First-principles data

Ge3Se4O2 [P1], +1.2% biaxial strain in the (010) plane by r2SCAN → static relative permittivity 10.3